Q: What does r2SCAN+rVV10 give for the silver zinc gallium telluride AgZn2GaTe4 (#121)?
A: The 1D u_rms(Ag) at 298 K is 0.151 Å, the 1D u_rms(Zn) at 298 K is 0.130 Å, the 1D u_rms(Ga) at 298 K is 0.113 Å and the 1D u_rms(Te) at 298 K is 0.112 Å.

Task: estimate the r²SCAN result for TlClO4 (#62).
Answer: 1D u_rms(Tl) at 298 K 0.199 Å, 1D u_rms(Cl) at 298 K 0.175 Å and 1D u_rms(O) at 298 K 0.226 Å

Q: What does r2SCAN+rVV10 give for B1 RbI?
A: The 1D u_rms(Rb) at 298 K is 0.190 Å and the 1D u_rms(I) at 298 K is 0.190 Å.

Task: estimate the r2SCAN+U result for SrFe2(SO3)4 (P2/m).
Answer: 1D u_rms(Sr) at 298 K 0.101 Å, 1D u_rms(Fe) at 298 K 0.089 Å, 1D u_rms(S) at 298 K 0.089 Å and 1D u_rms(O) at 298 K 0.112 Å

Task: estimate the r²SCAN result for Zn2GeS4 (I-42m).
Answer: 1D u_rms(Zn) at 298 K 0.107 Å, 1D u_rms(Ge) at 298 K 0.091 Å and 1D u_rms(S) at 298 K 0.099 Å

Task: estimate the r²SCAN result for SnB4S7 (#31).
Answer: 1D u_rms(Sn) at 298 K 0.108 Å, 1D u_rms(B) at 298 K 0.078 Å and 1D u_rms(S) at 298 K 0.075 Å

Q: What does r2SCAN+rVV10 give for RbBiTe2 (R-3m)?
A: The 1D u_rms(Rb) at 298 K is 0.150 Å, the 1D u_rms(Bi) at 298 K is 0.126 Å and the 1D u_rms(Te) at 298 K is 0.120 Å.

Task: estimate the r²SCAN result for the lanthanum magnesium niobium oxide La2MgNbO6 (#14).
Answer: 1D u_rms(La) at 298 K 0.076 Å, 1D u_rms(Mg) at 298 K 0.070 Å, 1D u_rms(Nb) at 298 K 0.061 Å and 1D u_rms(O) at 298 K 0.085 Å

Q: What does r²SCAN give for the yttrium scandium oxide YScO3 (#148)?
A: The 1D u_rms(Y) at 298 K is 0.068 Å, the 1D u_rms(Sc) at 298 K is 0.065 Å and the 1D u_rms(O) at 298 K is 0.078 Å.

Q: What does r2SCAN+U give for MgMnTeO6 (P312)?
A: The 1D u_rms(Mg) at 298 K is 0.079 Å, the 1D u_rms(Mn) at 298 K is 0.057 Å, the 1D u_rms(Te) at 298 K is 0.054 Å and the 1D u_rms(O) at 298 K is 0.071 Å.

Task: estimate the r2SCAN+U result for BaMnGaF7 (C2/c).
Answer: 1D u_rms(Ba) at 298 K 0.101 Å, 1D u_rms(Mn) at 298 K 0.104 Å, 1D u_rms(Ga) at 298 K 0.086 Å and 1D u_rms(F) at 298 K 0.123 Å

Q: What does r²SCAN give for Ba2YCu3O7 (Pmmm)?
A: The 1D u_rms(Ba) at 298 K is 0.078 Å, the 1D u_rms(Y) at 298 K is 0.068 Å, the 1D u_rms(Cu) at 298 K is 0.073 Å and the 1D u_rms(O) at 298 K is 0.093 Å.

Task: estimate the r²SCAN result for MnPt5 (Cmmm).
Answer: 1D u_rms(Mn) at 298 K 0.072 Å and 1D u_rms(Pt) at 298 K 0.065 Å

Task: estimate the r²SCAN result for Rb2MoO3(SeO3) (#62).
Answer: 1D u_rms(Rb) at 298 K 0.141 Å, 1D u_rms(Mo) at 298 K 0.097 Å, 1D u_rms(Se) at 298 K 0.130 Å and 1D u_rms(O) at 298 K 0.141 Å

Q: What does r2SCAN+rVV10 give for the magnesium mercury zinc selenide MgHgZn2Se4 (#121)?
A: The 1D u_rms(Mg) at 298 K is 0.122 Å, the 1D u_rms(Hg) at 298 K is 0.155 Å, the 1D u_rms(Zn) at 298 K is 0.124 Å and the 1D u_rms(Se) at 298 K is 0.111 Å.

Q: What does r²SCAN give for the calcium copper platinum oxide Ca7CuPt2O12 (#5)?
A: The 1D u_rms(Ca) at 298 K is 0.082 Å, the 1D u_rms(Cu) at 298 K is 0.082 Å, the 1D u_rms(Pt) at 298 K is 0.057 Å and the 1D u_rms(O) at 298 K is 0.089 Å.